vdW-DF3-opt1 predicts that WGeSi (P-62m) has a unit cell volume of 137.6 Å³, a number of atoms in the cell of 9 and a volume per atom of 15.29 Å³. PBE predicts that La2MnH7 (P3m1) has a unit cell volume of 128.1 Å³ and a number of atoms in the cell of 10.